First-principles data

orthorhombic Na₄AgVCl₈ (Cmmm, no. 65) / r2SCAN+U+rVV10 / effective mass of holes in the c direction 0.87 m_e / m*_h,b 41 m_e
RbKAl2Ta2O6F6 (Cm) / DFT-r2SCAN / calculated density 4.81 g/cc / decomposition energy (negative if stable) 31 meV/atom / cohesive energy 5.94 eV/atom